Simulation summary

tetragonal intermetallic AuLi₄ in I4/m, #87 by r²SCAN -> volume of the unit cell 159.7 Å³, number of atoms in the cell 10, volume per atom 15.97 Å³
monoclinic scandium aluminum nitride ScAl₅N₆ in C2/m, #12 by PET-OMat-S+D3(BJ) (machine-learned potential) -> volume of the conventional unit cell 209.8 Å³, number of formula units Z 2
NiSbSe4 in P2/m by PBE -> cell volume V 136.4 Å³, number of formula units Z 1
orthorhombic ordered Sn₀.₅Ge₀.₅OS in Cmmm, #65 by PBE -> unit cell volume 191.3 Å³, number of atoms in the cell 12
rhombohedral strontium zirconium nitride SrZrN₂ in R3̄m, #166 by PBEsol -> unit cell volume (hexagonal axes) 170.8 Å³, number of formula units Z 3
rhombohedral europium platinum boride Eu₃Pt₇B₂ in R3̄m, #166 by r²SCAN -> volume of the unit cell (hexagonal axes, 36 atoms) 612.7 Å³
ScYO3 in P3m1 by LDA -> conventional cell volume 58.77 Å³, number of formula units Z 1, volume per atom 11.75 Å³
orthorhombic intermetallic Au₂Ag₂SnBi in Cmcm, #63 by PET-OMat-S (machine-learned potential) -> unit-cell volume (Z = 4) 526.8 Å³, volume per atom 21.95 Å³